Simulation summary

[r2SCAN] Bi₆Ti₃RuO₁₈ (P1, triclinic): average volume per atom = 13.0 Å³ per atom
[r2SCAN+rVV10] Li4Ir3F (P63/mmc): transport spin polarisation Pt (negative for minority spin) = 0.00 %, square root of the Fermi-surface average of v_F² = 6.64 10⁵ m/s, ħω_p (minimum over directions) = 0.13 eV, resistivity × mean free path (ρλ) = 9.5 10⁻¹⁶ Ω m², resistivity × electron MFP, best axis = 6.3 10⁻¹⁶ Ω m², ħω_p (largest principal component) = 8.02 eV
[r2SCAN+rVV10] CdZnTe2 (P-4m2): Zn–Te nearest-neighbor distance = 2.65 Å, Cd–Te nearest-neighbor distance = 2.80 Å
[ensemble Monte Carlo (on r2SCAN's valleys corrected by HSE06, with an input set by hand)] ZnIn₂SnP₄ (I4̄, tetragonal), bands: hse06, direction: fastest, kelvin: 300, field: 100, length: 50, height: 0.5 (remark: with an input chosen by hand): peak electron drift velocity = 2.29 10⁷ cm/s, E-field to attain 90% of max. electron velocity = 8.7 kV/cm, field strength at which the electron drift velocity vd peaks = 12 kV/cm, relative decrease in electron velocity between the peak-velocity field and twice that field = 23 %, electron drift velocity under an applied field of 100 kV/cm = 0.92 10⁷ cm/s, average electron energy at 100 kV/cm = 0.822 eV
[r2SCAN] Y2Ru2Si2C (C2/m): imaginary dielectric function ε2 (interband only) at 3 eV = 14, imaginary dielectric function ε2 (interband only) at 5 eV = 8.3
[strained cells' levels (r2SCAN, without spin-orbit coupling)] PbCuAsO₄ (P2/c, monoclinic), temperature: 600, bands: hse06, carriers: electrons, doping: 19: conduction-band deformation potential = 1.9 eV
[r2SCAN] La₁₂Co₆Al (Im3̄, cubic): DOS at the Fermi level = 0.82 per eV per atom
[r2SCAN+rVV10] Bi₂GeTe₄(0001)/Cd₂GeAs₄(100) interface: ideal work of separation = 0.34 J m-2, minimum distance across the interface d_min = 2.72 Å